First-principles data

Calculations on BaCa2SrTe4 (P2/m) with HSE06 yield a high-frequency relative permittivity of 5.56, an index of refraction (n) of 2.36, a birefringence of 0.011, an optical reflectivity at photon energies below E_g of 0.163 and an electronic dipole polarizability of 41.4 Å³ per formula unit.

With r²SCAN, we obtain for Nb2V4W3 (P-3m1) a DOS(E_F) (with SOC) of 1.17 per eV per atom and a cohesive energy E_c including the spin-orbit interaction of 6.02 eV per atom.